[DFT-r2SCAN] LiCaAuPb [F4̄3m]: unit cell volume = 344.8 Å³, number of atoms in the cell = 16, volume per atom = 21.55 Å³
[mBEEF] AgIn2AsTe2 [I-4m2]: volume of the unit cell = 385.0 Å³, number of atoms in the cell = 12, volume per atom = 32.08 Å³
[DFT-HSE06] AlInSi2O7 [C2]: unit cell volume = 234.6 Å³, number of atoms in the cell = 22
[DFT-PBEsol] delafossite CuAlO2 [R-3m]: cell volume V (hexagonal axes, Z = 3) = 119.1 Å³
[DFT-r2SCAN] LiAlSe₂ (lithium aluminum selenide) [I4̄2d]: volume of the conventional unit cell (16 atoms) = 371.1 Å³
[DFT-HSE06] Y₃CuSi₂Al₃ [P6̄2m]: volume of the conventional unit cell = 172.7 Å³, number of formula units Z = 1
[DFT-HSE06] NaBTiO₄ [I4̄]: unit cell volume = 177.4 Å³, number of formula units Z = 2, volume per atom = 12.67 Å³
[DFT-r2SCAN] SrHAsO₄ [P2/c]: conventional cell volume (14 atoms) = 174.9 Å³
[optB88-vdW] SbTe₄ [P4/mcc]: unit cell volume (Z = 2) = 346.4 Å³
[DFT-r2SCAN] Mg₂TaNi₃Sb₃ [Cc]: unit cell volume = 648.4 Å³, number of atoms in the cell = 36
[DFT-PBEsol] CdSn4SSe4 [Imm2]: conventional cell volume (Z = 2) = 523.1 Å³
[DFT-PBEsol] Ni₅AuB₄ [C2/m]: unit cell volume = 360.8 Å³, number of formula units Z = 4, volume per atom = 9.020 Å³
[DFT (LDA)] LaIrSiP [P4/nmm]: unit cell volume (Z = 2) = 153.2 Å³
[DFT-r2SCAN] La₂CdO₄ [Pnma]: cell volume V (Z = 4) = 514.1 Å³
[rSCAN] rock-salt KBr [Fm-3m]: unit cell volume (8 atoms) = 284.7 Å³
[PBE+D3] rock salt quicklime: volume of the conventional unit cell (8 atoms) = 110.9 Å³